DFT results

| Crystal | Space group | lab value | Theory | Anisotropic Eliashberg T_c (r2SCAN) [K] |
|---|---|---|---|---|
| 1T-RhTe2 | - | RhTe2 (C2, Pa-3): superconducting temperature = 1.51 K | anisotropic Eliashberg theory in r2SCAN | 4.1 |
| SrCd2Si2 | I4/mmm | - | anisotropic Eliashberg theory in r2SCAN | 0.3 |
| SrTl2 | P63/mmc | - | anisotropic Eliashberg theory in r2SCAN | 0.0 |
| TiBi2 | Fddd | - | anisotropic Eliashberg theory in r2SCAN | 0.0 |